Computed values

r2SCAN shifted to the HSE06 gap run on Na2AgPdO4 [P2/m] finished: theoretical absorption onset energy minus bandgap = 0.09 eV, direct-transition absorption onset at α = 10 × 10⁴ cm⁻¹ = 2.05 eV
r2SCAN+rVV10 shifted to the HSE06 gap run on C13H12N2O5 [P-1] finished: theoretical absorption onset energy minus bandgap = 0.00 eV, direct-transition absorption onset at α = 10 × 10⁴ cm⁻¹ = 2.35 eV, direct-transition absorption coefficient α(589 nm) = 0.00 per μm, ideal solar conversion efficiency of a 0.5 micron thick PV cell without phonon-assisted absorption = 12.1 %